{"formula": "MgY3N", "sg": "Pm-3m", "xc": "anisotropic Eliashberg theory in r2SCAN", "superconducting transition temperature from anisotropic Eliashberg theory in r2SCAN, including any correction for spin-orbit coupling [K]": 0.0}
{"formula": "Be2GeO4", "sg": "I-42d", "case": "temperature: 300", "xc": "Boltzmann equation in PET-MAD, on a structure that the potential relaxed and DFT didn't", "average lattice thermal conductivity at 300 K from the Boltzmann transport equation with a machine-learned potential [W/mK]": 51.22, "phonon thermal conductivity in the direction of highest conductivity at 300 K from Boltzmann transport calculations with an ML potential [W/mK]": 52.51, "phonon thermal conductivity κph in the direction where it is lowest, from the Boltzmann equation with an ML potential at 300 K [W/mK]": 50.58, "max-to-min anisotropy ratio of the phonon thermal conductivity at 300 K from BTE calculations with a machine-learned force field": 1.04, "average lattice thermal conductivity without isotope scattering at 300 K from the Boltzmann transport equation with a machine-learned interatomic potential [W/mK]": 55.70, "mean relative phonon linewidth at 300 K (BTE, machine-learning potential) [%]": 0.38}
{"formula": "MnSi2", "sg": "P4/mmm", "xc": "r²SCAN", "magnetic moment [μB/atom]": 0.00}
{"formula": "In3Rh4Mn", "sg": "Im-3m", "xc": "r²SCAN", "V/N [Å³ per atom]": 15.9}